[r²SCAN] Ba3ErMn2O9 (P63/mmc): shear modulus = 67 GPa, Young's modulus = 173 GPa
[r2SCAN+rVV10] LaSc3Te6 (P21/m): shear modulus = 26 GPa, Young's modulus = 68 GPa
[r²SCAN] PrRu3B2 (P6/mmm): shear modulus = 107 GPa, Young's modulus = 277 GPa
[r²SCAN] Sc3TiNb3N8 (R-3m): shear modulus = 174 GPa, Young's modulus = 423 GPa, Poisson ratio = 0.21, density = 5.65 g/cm³, hydrostatic bulk modulus = 245 GPa, universal anisotropy index = 0.09
[r2SCAN+rVV10] C8H8DyNO9 (P-1): shear modulus = 11.4 GPa, Young's modulus = 30.8 GPa, Poisson ratio = 0.35, density = 2.61 g/cm³, hydrostatic bulk modulus = 30.7 GPa, universal anisotropy index = 7.6
[r²SCAN] CaPd4Au8 (I4/mmm): shear modulus = 32.4 GPa, Young's modulus = 89.5 GPa, Poisson ratio = 0.38, density = 14.4 g/cm³, hydrostatic bulk modulus = 125 GPa, universal anisotropy index = 1.3
[r²SCAN] BaS3 (P-421m): shear modulus = 23 GPa, Young's modulus = 58 GPa
[r²SCAN] CuIn2PS2 (I-4m2): shear modulus = 29 GPa, Young's modulus = 76 GPa
[r²SCAN] MgRh2Te (P4/mmm): shear modulus = 51.0 GPa, Young's modulus = 137 GPa, Poisson ratio = 0.34, density = 9.20 g/cm³, hydrostatic bulk modulus = 146 GPa, universal anisotropy index = 0.50
[r2SCAN+U+rVV10] (NH4)2VOF4 (Pna21): shear modulus = 18.9 GPa, Young's modulus = 48.4 GPa, Poisson ratio = 0.28, density = 2.36 g/cm³, hydrostatic bulk modulus = 36.5 GPa, universal anisotropy index = 0.29
[r²SCAN] CuAl4 (P4/nmm): shear modulus = 51 GPa, Young's modulus = 130 GPa
[r²SCAN] Re3CoIr (Cmcm): shear modulus = 193 GPa, Young's modulus = 490 GPa